r2SCAN run on α-Ta2C [P-3m1] finished: phonon-limited resistivity at 300 K along the best direction = 11.96 μΩ cm
PBEsol run on Sm2Cu2Cd [P4/mbm] finished: phonon-limited resistivity at 300 K along the best direction = 46.87 μΩ cm, ratio of the highest to the lowest resistivity by direction = 1.11, phonon-limited resistivity at 77 K by Ziman's formula = 10.55 μΩ cm, rise of the phonon-limited resistivity with temperature at 300 K = 0.344 % per K, Drude lifetime of the electrons at 300 K = 6.5 fs, plasma energy in PBEsol = 3.85 eV
PBEsol run on Sc₃PbS [Pnma] finished: phonon-limited resistivity at 300 K along the best direction = 145.72 μΩ cm, ratio of the highest to the lowest resistivity by direction = 1.29, phonon-limited resistivity at 77 K by Ziman's formula = 31.31 μΩ cm, rise of the phonon-limited resistivity with temperature at 300 K = 0.357 % per K, Drude lifetime of the electrons at 300 K = 7.3 fs, plasma energy in PBEsol = 1.97 eV
r2SCAN run on Hf₄C₃N [C2/m] finished: phonon-limited resistivity at 300 K along the best direction = 11.14 μΩ cm, ratio of the highest to the lowest resistivity by direction = 1.08, phonon-limited resistivity at 77 K by Ziman's formula in r2SCAN = 1.02 μΩ cm, rise of the phonon-limited resistivity with temperature at 300 K in r2SCAN = 0.489 % per K, Drude lifetime of the electrons at 300 K in r2SCAN = 15.6 fs, plasma energy in r2SCAN = 5.23 eV